Computed values

B2 ScPt by DFT (r2SCAN) → interband ε2 (3 eV) 2.6, interband ε2 (5 eV) 21
Co1 Nb1 O6 Sn1 [Pnc2, #30] by r2SCAN+U+rVV10 → net magnetic moment 0.0 μB per atom